Computed values

Crystal, Symmetry, Functional, Remark, Result
BaPdPtSn2, P4/nmm, DFT-r2SCAN, -, absorption of a small sphere in water (400 to 700 nm) 31 μm²/μm³; absorption of a small sphere in water (700 to 1350 nm) 5.2 μm²/μm³
Ni(111) on top of Ca-terminated orthorhombic perovskite-structured CaSnO3(010), -, r2SCAN+rVV10, this method failed a lab check: a work of adhesion's change between two substrates, work of separation 1.12 J/m²; work of adhesion (at most twice the metal's surface energy) 1.12 J/m²; contact angle 123 degrees